Calculated properties

compound & space group & functional & convex hull distance ΔE_hull [meV atom⁻¹] & cohesive energy Ec [eV/atom] & Fermi-level density of states [per eV per atom] & bare electronic specific heat coefficient γ [mJ/(mol K²)] & crystallographic density Dx [g/cm^3] & ΔEf with SOC [eV/atom] \\
\hline
BIrNSr & P4/nmm & r2SCAN & 75 & 5.86 & 0.38 & 3.56 & 8.82 & -0.881 \\